According to MACE-MPA-0 (machine-learned potential), trigonal InAlN2 (space group No. 156) has a unit cell volume of 158.8 Å³, a number of formula units Z of 3 and a volume per atom of 13.23 Å³. According to vdW-DF-C09, AgTaP2 (space group R-3m) has a unit cell volume (hexagonal axes) of 202.1 Å³ and a number of formula units Z of 3. According to r2SCAN, hexagonal KLaEuF6 (space group No. 174) has a unit-cell volume (Z = 1) of 136.7 Å³. According to HISS+SOC, hexagonal ZnAu2Al (space group No. 194) has a unit cell volume (Z = 2) of 135.4 Å³. According to r2SCAN+D4, tetragonal CaF2 (space group No. 136) has a unit-cell volume (6 atoms) of 94.49 Å³. According to PET-OMat-S (machine-learned potential), Re2Al (space group I4/mmm) has a cell volume (6 atoms) of 86.87 Å³. At the r2SCAN level, Hf2Co3Al (space group P63/mmc) shows a unit cell volume (Z = 2) of 166.4 Å³. According to r2SCAN, monoclinic Ni4AlGe3 (space group No. 8) has a conventional cell volume of 210.2 Å³ and a number of atoms in the cell of 16. At the PET-OMat-S (machine-learned potential) level, zinc-blende HgSe (space group F-43m) shows a cell volume of 246.6 Å³, a number of formula units Z of 4 and a volume per atom of 30.82 Å³. According to r2SCAN+rVV10, Ca3AsBi (space group Pm-3m) has a cell volume V (5 atoms) of 165.5 Å³. According to r2SCAN, orthorhombic Ti6SiC4 (space group No. 63) has a unit cell volume of 518.3 Å³, a number of formula units Z of 4 and a volume per atom of 11.78 Å³. At the r2SCAN level, triclinic Cu2Fe3S10 (space group No. 1) shows a cell volume V of 858.0 Å³ and a number of formula units Z of 4.